According to PET-OMAD-S+D3(BJ) (machine-learned potential), Hg7S6Se [R3m] has a unit cell volume (hexagonal axes) of 1050 Å³ and a number of formula units Z of 3.